Calculated properties

According to r2SCAN, chalcopyrite CdSnP2 (I-42d, No. 122) has a Frohlich coupling (hole) of 0.20 and a Frohlich coupling (electron) of 0.099.